- lanthanum orthoniobate (I41/amd, #141): r2SCAN wavenumber of the lowest-lying optical phonon at the Brillouin zone centre (negative if imaginary) 79.20 1/cm
- GaAuSe2O8 (C2/m, #12): HSE12s wavenumber of the lowest-lying optical phonon at the Brillouin zone centre (negative if imaginary) -79.70 1/cm
- HfSc2ZnO6 (R-3, #148): r2SCAN wavenumber of the lowest-lying optical phonon at the Brillouin zone centre (negative if imaginary) 125.4 1/cm, mean electronic dielectric constant ε∞ 4.159, long-wavelength index of refraction (isotropic average) 2.039, birefringence n∥ − n⊥ relative to the optic axis -0.265
- Mg3Cd2ZnTe6 (P-4m2): r2SCAN wavenumber of the lowest-lying optical phonon at the Brillouin zone centre (negative if imaginary) 28.85 1/cm, isotropic average of the lattice thermal conductivity tensor at 300 K 5.133 W/m-K, κ_lat ⊥ c at 300 K 5.815 W/m-K, κL,c(300 K) 3.769 W/m-K, average κL at 300 K (isotopically pure) 5.271 W/m-K
- AuCo2Fe2Ti (Imm2, #44), +2% (001) biaxial strain: CHGNet 0.3.0 (machine-learned potential) wavenumber of the lowest-lying optical phonon at the Brillouin zone centre (negative if imaginary) -47.63 1/cm
- HfTi2SiC4 (P3m1): PBEsol wavenumber of the lowest-lying optical phonon at the Brillouin zone centre (negative if imaginary) 73.58 1/cm
- ZnNi2Pt (I-4m2, #119): MACE-MPA-0 (machine-learned potential) wavenumber of the lowest-lying optical phonon at the Brillouin zone centre (negative if imaginary) 130.1 1/cm
- LaFe2Ga2 (I4/mmm): r2SCAN wavenumber of the lowest-lying optical phonon at the Brillouin zone centre (negative if imaginary) 74.10 1/cm